First-principles data

monoclinic SrSn2F6 (space group C2/c), holes in the valence band / HSE06 + spin-orbit coupling / peak relaxation-time-normalized power factor at room temperature 14 ×10¹⁰ W/(m K² s) / peak relaxation-time-normalized power factor at 600 K 19 ×10¹⁰ W/(m K² s) / peak relaxation-time-normalized power factor at 900 K 20 ×10¹⁰ W/(m K² s)
monoclinic CaMgGe2O6 (space group C2/c), Li(Ca) / r2SCAN with HSE06 band edges / (1-/0) defect level above the top of the valence band 1.48 eV / (1-/0) defect level below the bottom of the conduction band 3.69 eV
Cs2LiRhBr6 (space group P-3m1) / PBEsol / static dielectric constant ε_0 7.9
Co2TaGa (space group Fm-3m) / r2SCAN+DMFT at 600 K with a fixed double counting, paramagnetic / E_g (DMFT, paramagnetic) 0.0 eV / largest instantaneous local magnetic moment along one axis from DMFT 1.42 μB
Zr6InGa (space group Pm-3) / r2SCAN / modulus of elasticity in shear 54.2 GPa / Young's modulus of elasticity 138 GPa / Poisson's ratio ν 0.27 / density 7.02 g/cm3 / bulk modulus (K) 102 GPa / A^U 0.18
monoclinic La5Ir2O12 (space group C2/m) / HSE06 / calculated electronic band gap 0.80 eV
Y4RuSn (space group C2/c) / r2SCAN / μ_0M 0.041 T / spin polarization of the density of states at the Fermi level 8 %
monoclinic BaAg6Te4 (space group Cm) / HSE06 / calculated electronic band gap 0.65 eV
TaTi3Si4 (space group Pm) / optB88-vdW / average volume per atom 15.0 A^3/atom
hexagonal CeHS (space group P63/mmc) / r2SCAN / Ce local moment 0.91 μB
trigonal K3Na2HgF9 (space group P-3m1) / r2SCAN / average volume per atom 16.3 A^3/atom
orthorhombic Sc6ZnGa5 (space group Cmmm) / r2SCAN / per-atom electron population of the occupied Sc(3d) states 2.0 / barycentre of the filled part of the Sc 3d band referenced to the Fermi energy -1.91 eV / per-atom electron population of the occupied Zn(3d) states 9.9 / barycentre of the filled part of the Zn 3d band referenced to the Fermi energy -7.55 eV / per-atom electron population of the occupied Ga(4s) states 1.2 / barycentre of the filled part of the Ga 4s band referenced to the Fermi energy -6.75 eV
Mn2O3F (space group Amm2) / HSE06 / max. abs. magnetic moment per Mn atom (within atomic spheres) 3.36 μB
orthorhombic Eu5In2Sb6 (space group Pbam) / r2SCAN+rVV10 / calculated electronic band gap 0.00 eV
tetragonal TaNbCo2Al4 (space group P-4m2) / OFR2 / DOS within ~0.2 eV of E_F 0.558 states/eV per atom
HfZrO4 (space group Pc), F on O's site next to interstitial O, an ordered alloy / HSE06 (remark: the host may rearrange around F_O–O_i(+1)) / total magnetisation (charge state +1) 0 μB
CuGaW2O8 (space group P2/c) / HSE06 / calculated electronic band gap 2.02 eV
As2P (space group Cm) / r2SCAN+rVV10 and r2SCAN (remark: signs depend on the cell's orientation) / piezoelectric matrix element e31 (stress-charge form) 0.05 C/m² / piezoelectric matrix element e32 (stress-charge form) -0.17 C/m² / piezoelectric matrix element e33 (stress-charge form) 0.09 C/m² / piezoelectric matrix element e35 (stress-charge form) -0.02 C/m²
Cu2BeSiS4 (space group I-42m), P on Si's site, in the growth that favours it most / r2SCAN with HSE06 band edges / defect formation energy ΔH_D,q (q = +1, E_F = E_V) 1.60 eV / defect formation energy ΔH_D,q (q = 0, E_F = E_V) 2.79 eV / defect formation energy ΔH_D,q (q = -1, E_F = E_V) 4.23 eV / defect formation energy ΔH_D,q (q = -2, E_F = E_V) 6.82 eV / defect formation energy ΔH_D,q (q = -3, E_F = E_V) 9.53 eV
orthorhombic La2MgRh2 (space group Immm) / r2SCAN / color coordinate L* 74 / a* value 2 / b* value -1 / C*_ab 2
Na2Mn2(C2O4)(SO3)2·2H2O (space group C2/c) / r2SCAN+U+rVV10 / electric field gradient V_zz at Na -0.99 ×10²¹ V/m² / η of the EFG at Na 0.82 / size of the Na NMR quadrupolar coupling C_Q 2.49 MHz / Na NQR frequency ν_NQR (highest line) 1.38 MHz / electric field gradient V_zz at Mn 2.17 ×10²¹ V/m² / η of the EFG at Mn 0.36
tetragonal SrPd4Si4 (space group I4/m) / r2SCAN / second-order elastic constant C11 163 GPa / second-order elastic constant C12 114 GPa / second-order elastic constant C13 59.9 GPa / second-order elastic constant C33 275 GPa / second-order elastic constant C44 27.9 GPa / second-order elastic constant C66 62.8 GPa
orthorhombic Zr2VN3 (space group Immm) / r2SCAN / calculated electronic band gap 0.00 eV
cubic ZnBe3Te4 (space group P-43m), Tb(Zn), in the growth that favours it most / r2SCAN with HSE06 band edges / formation energy for E_F in the middle of the band gap 2.79 eV